{"compound": "AlAs(110)/hexagonal MoS2(0001)", "method": "r2SCAN+rVV10", "work of separation per unit area [J/m²]": 0.254, "minimum distance across the interface d_min [angstrom]": 3.44, "interface dipole barrier [eV]": -0.110}
{"compound": "Pnnm PtGe2(110) on F-43m LiAlSi(110)", "method": "r2SCAN+rVV10", "remark": "this method failed a lab check: work of separation", "work of separation per unit area [J/m²]": 1.26}